Calculations on MgHfCo4 (No. 216) with r2SCAN yield a density of 9.12 g/cm³.

Calculations on BaLaAlO4 (No. 19) with r²SCAN+rVV10 yield a density of 5.90 g/cm³, an energy above competing phases of -13 meV/atom and a cohesive energy of 6.56 eV/atom.

With a learned potential, we obtain for non-crystalline Ge–As–Te–Se (32 at.% Ge, 28 at.% As, 15.2 at.% Te and 24.8 at.% Se) a density of 4.760 g/cm³, a number density of 34.456 atoms/nm³ and a mean coordination of 2.970.

With r2SCAN, we obtain for amorphous Ni69Si31 (remark: a learned potential made the glass) a density of 7.476 g/cm³, a mean coordination of 11.893, a mean bond length of 2.470 Å and a formation energy of -0.397 eV/atom.